Computed values

CrNi$_{3}$Se$_{2}$S$_{2}$ (space group Cmm2, #35) / r²SCAN+SOC / spin contribution to the magnetization 0.14 T
VInNa$_{2}$F$_{8}$ (space group Cmmm, #65) / r²SCAN+SOC / spin contribution to the magnetization 0.14 T
Ni$_{2}$FeCr (space group I$\bar{4}$m2, #119) / r²SCAN+SOC / spin contribution to the magnetization 0.10 T
Ge$_{2}$VI$_{6}$ (space group C2/m, #12) / r²SCAN+SOC / spin contribution to the magnetization 0.11 T
MnCrV$_{6}$ (space group Amm2, #38) / r²SCAN+SOC / spin contribution to the magnetization 0.18 T
VTe2 (space group C2/m) / r²SCAN+SOC / spin contribution to the magnetization 0.20 T
Ga$_{5}$ZnCo$_{2}$ (space group P4$_{2}$/m, #84) / r²SCAN+SOC / spin contribution to the magnetization 0.08 T
VCsP$_{2}$O$_{7}$ (space group P2$_{1}$/c, #14) / r²SCAN+SOC / spin contribution to the magnetization 0.15 T
Co2VSe4 (space group C2/m) / r²SCAN+SOC / spin contribution to the magnetization 0.28 T
CaEuH2Cl2 (space group P4mm) / r²SCAN+SOC / spin contribution to the magnetization 0.77 T
MnTi$_{6}$Ge$_{2}$ (space group P$\bar{6}$2m, #189) / r²SCAN+SOC / spin contribution to the magnetization 0.23 T
CuCo$_{2}$Ge$_{2}$ (space group Pmma, #51) / r²SCAN+SOC / spin contribution to the magnetization 0.16 T
Fe$_{6}$GeB$_{2}$ (space group Immm, #71) / r²SCAN+SOC / spin contribution to the magnetization 1.78 T
IrCoMn$_{4}$Si$_{2}$ (space group P$\bar{4}$m2, #115) / r²SCAN+SOC / spin contribution to the magnetization 0.60 T
Au$_{4}$Mn (space group I4/m, #87) / r²SCAN+SOC / spin contribution to the magnetization 0.59 T [measured: saturation moment per atom = 0.83 μB (Ni4Mo type, extrapolated to 0 K)]
Cr$_{4}$MnCuSe$_{8}$ (space group F$\bar{4}$3m, #216) / r²SCAN+SOC / spin contribution to the magnetization 0.64 T
FrCrC$_{2}$O$_{6}$ (space group R$\bar{3}$, #148) / r²SCAN+SOC / spin contribution to the magnetization 0.25 T
Ni$_{5}$Co$_{5}$La$_{2}$ (space group Pmmm, #47) / r²SCAN+SOC / spin contribution to the magnetization 0.66 T
Y2CoRuGa (space group Imm2) / r²SCAN+SOC / spin contribution to the magnetization 0.18 T
VGe$_{2}$ (space group P6$_{2}$22, #180) / r²SCAN+SOC / spin contribution to the magnetization 0.11 T
MnPdCuGa (space group F-43m) / r²SCAN+SOC / spin contribution to the magnetization 0.88 T
Co4As3S5 (space group R3) / r²SCAN+SOC / spin contribution to the magnetization 0.07 T
ZnCuNi$_{6}$ (space group P$\bar{6}$m2, #187) / r²SCAN+SOC / spin contribution to the magnetization 0.43 T
Pd$_{3}$Fe (space group R$\bar{3}$m, #166) / r²SCAN+SOC / spin contribution to the magnetization 0.82 T [measured: Pd3Fe (Cu3Au type, Pm-3m): saturation moment per atom = 1.09 μB (0 K, ordered state)]
Mo$_{2}$GdNaO$_{8}$ (space group I$\bar{4}$, #82) / r²SCAN+SOC / spin contribution to the magnetization 0.53 T
Zn$_{2}$Ni$_{9}$Cr (space group P4/mmm, #123) / r²SCAN+SOC / spin contribution to the magnetization 0.08 T
Pt$_{5}$Co (space group Cmmm, #65) / r²SCAN+SOC / spin contribution to the magnetization 0.50 T
RhFe$_{2}$Ti (space group F$\bar{4}$3m, #216) / r²SCAN+SOC / spin contribution to the magnetization 1.08 T
Co$_{3}$K$_{2}$S$_{4}$ (space group Fmmm, #69) / r²SCAN+SOC / spin contribution to the magnetization 0.19 T
Pd$_{5}$Rh$_{4}$Fe$_{4}$ (space group I4/m, #87) / r²SCAN+SOC / spin contribution to the magnetization 1.22 T
CrTiWO6 (space group P42nm) / r²SCAN+SOC / spin contribution to the magnetization 0.49 T
V3Cr3Mn2 (space group Pmmm) / r²SCAN+SOC / spin contribution to the magnetization 0.08 T